{"compound": "hexagonal Gd3Pt5", "space_group": "#189", "method": "r²SCAN", "distance to the convex hull [meV atom⁻¹]": 0.0, "cohesion energy [eV atom⁻¹]": 6.27, "N(EF) [per eV per atom]": 0.37, "Sommerfeld parameter γ from the bare DOS at EF [mJ/(mol K²)]": 6.88, "ρ [g cm⁻³]": 14.58, "E_form (SOC) [eV atom⁻¹]": -1.168}